Calculated properties

* ZrTi2N (zirconium titanium nitride) (No. 20): DFT-r2SCAN density 5.46 g/cm³, energy above competing phases 27 meV/atom, cohesive energy 6.03 eV/atom, states at Fermi level 0.53 per eV per atom
* Nb2Rh6B (niobium rhodium boride) (No. 186): DFT-r2SCAN density 10.90 g/cm³, energy above competing phases 38 meV/atom, cohesive energy 6.28 eV/atom, states at Fermi level 0.67 per eV per atom
* Ta2MnB2 (tantalum manganese boride) (No. 127): DFT-r2SCAN density 13.01 g/cm³, energy above competing phases 10 meV/atom, cohesive energy 7.00 eV/atom, states at Fermi level 0.41 per eV per atom
* BrEuMgP (No. 186): r2SCAN+rVV10 density 4.40 g/cm³, energy above competing phases 90 meV/atom, cohesive energy 3.82 eV/atom
* Ba2ZnO3 (barium zinc oxide) (No. 148), no spin: r2SCAN+U density 5.92 g/cm³
* Hg3I2In2Se5 (No. 1): r2SCAN+rVV10 density 6.57 g/cm³, cohesive energy 2.44 eV/atom
* CsBaTa2S6 (cesium barium tantalum sulfide) (No. 174): DFT-r2SCAN density 5.28 g/cm³, energy above competing phases 18 meV/atom, cohesive energy 5.21 eV/atom
* Pd2Si (palladium silicide) (No. 225): DFT-PBEsol density 8.837 g/cm³, mean distance to the nearest neighbour 2.450 Å, lattice constant a 5.658 Å, mean distance from the Pd site to its 10 nearest neighbours 2.677 Å [observed: Pd2Si (Fe2P type, P-62m): density 9.589 g/cm³ (X-ray density)]
* Mn3TiO6 (manganese titanium oxide) (No. 1): r2SCAN+U density 4.67 g/cm³, energy above competing phases 96 meV/atom
* Fe4F13 (iron fluoride) (No. 5): r2SCAN+U density 3.47 g/cm³
* Bi3F6O3Sc (No. 148): DFT-r2SCAN density 6.78 g/cm³, energy above competing phases 60 meV/atom, cohesive energy 4.50 eV/atom
* AsCd2Cl2 (No. 14): DFT-r2SCAN density 4.71 g/cm³, energy above competing phases 3 meV/atom, cohesive energy 2.42 eV/atom
* SrPdSi (strontium palladium silicide) (No. 198): DFT-r2SCAN density 5.31 g/cm³, cohesive energy 4.33 eV/atom, states at Fermi level 0.20 per eV per atom
* RbCd2SnP3 (rubidium cadmium tin phosphide) (No. 40), no spin: DFT-r2SCAN density 4.44 g/cm³, cohesive energy 2.60 eV/atom
* BBe2F2NaO3 (No. 146): DFT-r2SCAN density 3.05 g/cm³, energy above competing phases 71 meV/atom, cohesive energy 5.72 eV/atom
* Cs3MnI5 (cesium manganese iodide) (No. 140): r2SCAN+rVV10 density 4.36 g/cm³, energy above competing phases -2 meV/atom, cohesive energy 2.94 eV/atom
* Al3FO4 (No. 9): DFT-r2SCAN density 3.81 g/cm³, cohesive energy 6.21 eV/atom
* ScMgAl4 intermetallic (No. 216): DFT-r2SCAN density 2.71 g/cm³, energy above competing phases 80 meV/atom, cohesive energy 3.60 eV/atom, states at Fermi level 0.57 per eV per atom
* Dy3RuAl3Si2 (dysprosium ruthenium aluminum silicide) (No. 189): DFT-PBE density 6.89 g/cm³, energy above competing phases -26 meV/atom, states at Fermi level 0.37 per eV per atom
* ZrBeB (zirconium beryllium boride) (No. 109): DFT-r2SCAN density 5.24 g/cm³, cohesive energy 5.85 eV/atom, states at Fermi level 0.41 per eV per atom
* Y5Fe2O12 (yttrium iron oxide) (No. 5): r2SCAN+U density 5.17 g/cm³, energy above competing phases 18 meV/atom
* SrScF5 (Immm): r2SCAN+rVV10 density 3.13 g/cm³, cohesive energy 5.74 eV/atom
* BiI2S2Y (No. 25): r2SCAN+D4 density 4.79 g/cm³, energy above competing phases 36 meV/atom
* As2SiTi5 (No. 140): DFT-r2SCAN density 5.64 g/cm³, energy above competing phases -4 meV/atom, cohesive energy 5.17 eV/atom, states at Fermi level 0.81 per eV per atom
* Co2FeAl (Fm-3m): DFT-PBE density 7.20 g/cm³, energy above competing phases -29 meV/atom, cohesive energy 4.95 eV/atom, states at Fermi level 0.24 per eV per atom
* BaCu4S3 (Cmcm): DFT-r2SCAN density 5.64 g/cm³, energy above competing phases 9 meV/atom, cohesive energy 4.10 eV/atom
* PdSn intermetallic (No. 187): DFT-r2SCAN density 9.11 g/cm³, cohesive energy 4.04 eV/atom, states at Fermi level 0.311 per eV per atom
* GeMnO4 (No. 31): r2SCAN+U density 5.71 g/cm³, energy above competing phases -1 meV/atom
* layered perovskite Br9Cs3Sb2: DFT-r2SCAN density 4.18 g/cm³, cohesive energy 2.72 eV/atom
* Na2La3Fe3O12 (sodium lanthanum iron oxide) (No. 1): r2SCAN+U density 5.80 g/cm³, energy above competing phases 48 meV/atom, states at Fermi level 0.07 per eV per atom
* LiBiS2 (I41/amd): DFT-r2SCAN density 5.38 g/cm³, energy above competing phases 12 meV/atom, cohesive energy 3.28 eV/atom
* Mg2TiF6 (magnesium titanium fluoride) (No. 136): DFT-r2SCAN density 3.34 g/cm³, energy above competing phases 53 meV/atom, cohesive energy 5.08 eV/atom